Computed values

orthorhombic Zn4CuTi5 (Pmma, orthorhombic) by DFT-r2SCAN => mean Bader atomic volume of titanium 12.3 Å^3, mean Bader atomic volume of copper 17.5 Å^3, mean Bader atomic volume of zinc 18.4 Å^3
Ca2Mg6SnP6 (R-3) by r²SCAN, without spin-orbit coupling, averaged at 300 K, over all directions => average hole effective mass 1.21 m_e
rhombohedral Cu3S2Se (R3m, rhombohedral) by DFT-HSE06 => calculated band gap 0.00 eV
orthorhombic TiBa3As4 (Pnma, orthorhombic) by r²SCAN with spin–orbit coupling => spin-orbit-induced spin splitting in the valence band 0.00 meV, valence-band spin-splitting coefficient α 0.00 eV Å, conduction band spin-splitting energy 0.00 meV, spin-splitting coefficient αCB 0.00 eV Å
tetragonal NiCaPN (P4/nmm, tetragonal) by DFT-r2SCAN => absorption cross section per unit volume of a small sphere in water from 400 to 700 nm 10 μm²/μm³, absorption cross section per unit volume of a small sphere in water from 700 to 1350 nm 21 μm²/μm³
tetragonal InIr2Ta2Sb (I-42d, tetragonal) by DFT-r2SCAN => Frohlich coupling strength for holes 0.301, polaron binding energy Ep (holes) 8.1 meV, polaron mass for holes 0.47 m_e, average energy of the polar longitudinal-optic modes 27 meV
Sr2ScAlTe5 (Cmc21) by r²SCAN+rVV10 => scandium 3d occupation number per atom 1.6, occupied Sc 3d band centre relative to the VBM -1.97 eV, aluminum 3p occupation number per atom 1.9, tellurium 5s occupation number per atom 1.8, occupied Te 5s band centre relative to the VBM -10.49 eV, tellurium 5p occupation number per atom 4.9
monoclinic In2Mn2TlCl7 (C2/m, monoclinic) by r²SCAN+U+rVV10 => thallium 6s occupation number per atom 2.0, occupied Tl 6s band centre relative to the VBM -3.69 eV, thallium 6p occupation number per atom 0.7, manganese 3d occupation number per atom 5.2, occupied Mn 3d band centre relative to the VBM -3.04 eV, indium 5s occupation number per atom 1.9
tetragonal SnCu2Mn (I4/mmm, tetragonal) by DFT-r2SCAN (remark: not the ground state) => magnetic moment per atom 0.00 μB/atom [experimental value: SnCu2Mn (L2_1, Fm-3m): saturation moment per atom 1.03 μB]
monoclinic IrSnTe4 (C2/m, monoclinic) by r²SCAN+rVV10 => unscreened Drude plasma frequency ħω_p 3.10 eV, minimum unscreened plasma energy over polarizations 2.54 eV, ħω of the lowest plasmon 17.80 eV, fraction of incident sunlight absorbed by an opaque specimen 48 %, light transmittance τv of a 10 nm layer 21 %, hyperbolic bandwidth 0.00 eV
orthorhombic PbB4S7 (Pmn21, orthorhombic) by DFT-r2SCAN => E_hull 14 meV atom⁻¹, energy of cohesion 4.55 eV/atom, crystallographic density Dx 4.02 g/cm3, formation energy E_f calculated with spin–orbit coupling (SOC) -0.504 eV/atom
monoclinic UIn3Cl7 (Cm, monoclinic) by DFT-HSE06 => largest sphere-integrated U moment magnitude 1.87 Bohr magnetons